Simulation summary

CuP2 (space group P21/c)
functional: OFR2
cell volume: 190.2 Å³
number of formula units Z: 4

HgF (space group I4/mmm)
functional: r²SCAN+rVV10
volume of the unit cell (8 atoms): 142.2 Å³

SnGe3C2 (space group Cm)
functional: DFT (LDA)
cell volume (12 atoms): 188.3 Å³
volume per atom: 15.69 Å³

NH4PCl4 (space group P1)
functional: r²SCAN+D4
unit cell volume (10 atoms): 184.9 Å³
volume per atom: 18.49 Å³

α-aluminum trihydride
functional: DFT-PBEsol
cell volume (hexagonal axes): 191.4 Å³
number of formula units Z: 6

TiSiO4 (titanium orthosilicate) (space group C2)
functional: DFT-PBEsol
unit cell volume (Z = 4): 493.5 Å³
volume per atom: 20.56 Å³

Zr2NbAg (space group P4/mmm)
functional: DFT-PBEsol
cell volume: 78.25 Å³
number of formula units Z: 1

Mg2Sc6N (space group Fm-3m)
functional: DFT (LDA)
cell volume: 711.5 Å³
number of formula units Z: 4
volume per atom: 19.76 Å³